Within r2SCAN+U+rVV10, VO2Te in C2/m is found to have an unsigned on-site spin magnetic moment (V, w/ SOC) of 0.92 μ_B and a total spin moment M_spin with spin–orbit coupling (SOC) of 1.09 μB per formula unit. Within r²SCAN, a small hole polaron in Al2 B2 Ca1 O7 in #167 is found to have a polaron stabilization energy of 1.25 eV, a level position above the VBM of 2.64 eV, a distortion energy E_dist of 1.39 eV and a hopping activation energy E_a of 0.38 eV. Sulfur replacing nitrogen (S_N) in As2 H4 N1 O7 Sc1 in #14 was studied in r2SCAN with HSE06 band edges (remark: The perfect crystal gains by a distortion that a defect or a carrier set off in another calculation, so it is probably unstable at 0 K, and these numbers are for the undistorted form), where its (+/-) CTL above the VBM equals 3.52 eV and its (+/-) CTL below the CBM equals 2.37 eV. Cl3 Co1 Tl1 in #194 was studied in r2SCAN+U, where its unsigned on-site spin magnetic moment (Co, w/ SOC) equals 2.65 μ_B. C12H14CaN8 in #14 was studied in r2SCAN+rVV10, where its effective hole mass for density of states calculations equals 5.7 mₑ, its 300 K effective density of valence-band states N_V equals 3.4e+20 per cm³ and its energy separation between the two highest valence bands equals 0.00 eV. Within r²SCAN, C1 Co1 Ru2 Sc1 in #123 is found to have an imaginary part of the interband dielectric function at 3 eV of 25 and an imaginary part of the interband dielectric function at 5 eV of 9.3. Within HSE06 with spin-orbit coupling, GeTe in P63mc is found to have an offset of the lowest direct bandgap above the fundamental bandgap (HSE06 hybrid functional with spin–orbit interaction) of 0.64 eV and a HSE06 energy gap without minus with spin-orbit interaction of 0.17 eV. A (10-2) slab of Rh2 Sb3 Y3 in #11 was studied in r²SCAN, where its work function Φ equals 3.24 eV.